Computed values

Hf3GeN2 in P63/mmc, (10-12) surface
functional: r²SCAN
surface energy: 1.78 J m⁻²

AgCuIn2S4 in I-4, at 4 GPa
functional: PBEsol0
calculated lowest direct bandgap: 2.001 eV

C10H9AgF3N3O3S in P-1
functional: r2SCAN+rVV10
elastic stiffness C24: 2.2 GPa
elastic stiffness C25: -3.9 GPa
elastic stiffness C26: -8.1 GPa
elastic stiffness C34: 0.2 GPa
elastic stiffness C35: -3.4 GPa
elastic stiffness C36: 1.3 GPa

TiAg2 in Cmcm
functional: r²SCAN
remark: not the ground state
net magnetization: 0.24 μB per atom

Ba₂Sc₂(B₂O₅)(BO₃)₂ in C2/c, no. 15, neutral V_Sc center, site 4a at 0 0 0, Sc-rich
functional: r²SCAN
formation energy E_f: 13.42 eV

Sc₁₄MgHf in P4/mmm, no. 123
functional: r²SCAN
largest sphere-integrated spin magnetisation: 0.68 Bohr magnetons

Ca3Cu2Zn2As4 in P-3m1, Ca vacancy, site 2c at 0 0 0.27
functional: r2SCAN with HSE06 band edges
transition level ε(0/-1) measured from the VBM: 0.01 eV
transition level ε(0/-1) measured down from the CBM: 0.66 eV
transition level ε(-1/-2) measured from the VBM: 0.04 eV
transition level ε(-1/-2) measured down from the CBM: 0.63 eV

K₃NaMg₂Cl₈ in P-3m1, no. 164
functional: r2SCAN+rVV10
Vzz at the Na nucleus: -0.34 ×10²¹ V/m²
Na-site field-gradient asymmetry parameter: 0.00
magnitude of the Na quadrupole coupling constant: 0.846 MHz
highest ν_NQR(Na): 0.423 MHz
Vzz at the Mg nucleus: -1.27 ×10²¹ V/m²
Mg-site field-gradient asymmetry parameter: 0.00